Sr4PdPb in Pmn21 by DFT-PBE -> unit cell volume (12 atoms) 447.3 Å³
CeAl2 in Fd-3m by r2SCANh -> unit cell volume (Z = 8) 522.7 Å³
La4N2O3 in P-6m2 by DFT-PBE -> cell volume V (9 atoms) 165.6 Å³
GeI3 in R-3 by r2SCAN+D3(BJ) -> volume of the conventional unit cell (hexagonal axes) 1027 Å³, number of formula units Z 6
Cd2 Cs1 P2 Rb1 in P4mm by DFT-HSE06 -> volume of the unit cell (6 atoms) 175.5 Å³
Br1 Cs2 F2 I1 in I4mm by DFT-HSE06 -> unit cell volume (12 atoms) 409.7 Å³, volume per atom 34.14 Å³
MgZnAl4O8 in Amm2 by SevenNet-0+D3(BJ) (machine-learned potential) -> unit cell volume (28 atoms) 243.2 Å³, volume per atom 8.686 Å³
At3 Br3 Ce2 in P-6 by r2SCAN+rVV10 -> unit-cell volume (8 atoms) 284.5 Å³
LiCuIn2F8 in C2/m by rev-vdW-DF2 -> volume of the unit cell 322.4 Å³, number of atoms in the cell 24
tetragonal PbTiO$_{3}$ by DFT-PBE -> cell volume (Z = 1) 70.27 Å³, volume per atom 14.05 Å³
K2NiF4-type Ca$_{2}$SiO$_{4}$ by DFT-r2SCAN -> cell volume V 148.0 Å³, number of formula units Z 2
CrCl2F4 in C2/m by r2SCAN+rVV10 -> cell volume V (Z = 2) 211.5 Å³
RuB2-type OsB$_{2}$ by r2SCAN+D4 -> cell volume V (6 atoms) 54.54 Å³
Ge1 Si1 Zr2 in Pmn2$_{1}$ by PET-MAD-S 1.6 (machine-learned potential) -> volume of the unit cell 146.0 Å³, number of atoms in the cell 8
HfZr3Nb in P-1 by DFT-r2SCAN -> unit cell volume 220.1 Å³, number of formula units Z 2, volume per atom 22.01 Å³
Pd1 Pt2 in P-3m1 by EAM (force field) -> volume of the unit cell (3 atoms) 44.59 Å³
Cl8 Hg1 K4 Zn1 in Pm by vdW-DF-cx -> cell volume 410.5 Å³, number of atoms in the cell 14
Mo3 Ti5 in P4/mmm by DFT-PBEsol -> volume of the unit cell (Z = 1) 126.1 Å³, volume per atom 15.76 Å³
B1 Zr2 in C2/m by mBEEF -> conventional cell volume 200.5 Å³, number of atoms in the cell 12, volume per atom 16.71 Å³
SrCaLa2Cu in P4/mmm by DFT-HSE06 -> cell volume (5 atoms) 199.0 Å³, volume per atom 39.80 Å³
As2 La4 P1 Sb1 in P4/mmm by DFT-r2SCAN -> unit-cell volume 246.0 Å³, number of atoms in the cell 8
O1 Sr1 in P6$_{3}$/mmc by DFT-r2SCAN -> volume of the unit cell 136.5 Å³, number of formula units Z 4, volume per atom 17.06 Å³
Nb4 Ti1 in R-3m by DFT-PBEsol -> unit-cell volume (hexagonal axes, 15 atoms) 259.5 Å³, volume per atom 17.30 Å³
Al2NP in P3m1 by DFT-PBE -> unit-cell volume (Z = 1) 61.07 Å³